Computed values

MACE-MPA-0 (machine-learned potential) predicts that Cu₃Co₅ [Pmm2] has a cell volume (Z = 1) of 90.51 Å³ and a volume per atom of 11.31 Å³.

r2SCAN gives La₄Bi₂Te [I4/mmm] a cell volume of 985.0 Å³ and a number of atoms in the cell of 28.

PBEsol predicts that GaAlPSb [P222₁] has a cell volume of 194.2 Å³ and a number of atoms in the cell of 8.

BEEF-vdW gives ZrScB4 [P6/mmm] a cell volume of 60.88 Å³, a number of atoms in the cell of 6 and a volume per atom of 10.15 Å³.

r2SCAN gives Rb₃LuNb₂O₈ [P3̄m1] a cell volume of 258.0 Å³ and a number of atoms in the cell of 14.

r2SCAN gives Sc3InGa2N6 [P3m1] a cell volume of 131.1 Å³ and a number of atoms in the cell of 12.

PET-MAD-S 1.6+D3(BJ) (machine-learned potential) gives Zn2GeS4 [I-42m] a cell volume of 291.1 Å³ and a number of formula units Z of 2.

PBEsol predicts that antiperovskite La₃AlC has a cell volume (5 atoms) of 135.2 Å³.

r2SCAN predicts that Lu2Zr4Ga3N3 [Cmcm] has a cell volume of 798.7 Å³ and a number of formula units Z of 4.

HSE06 predicts that MgBeZn2Se4 [I-42m] has a cell volume of 354.6 Å³, a number of atoms in the cell of 16 and a volume per atom of 22.16 Å³.

revTPSS predicts that lead zirconate (PbZrO₃) [P4mm] has a cell volume of 73.26 Å³, a number of atoms in the cell of 5 and a volume per atom of 14.65 Å³.

r2SCAN predicts that La₃NOSeS [Cm] has a cell volume (28 atoms) of 664.3 Å³.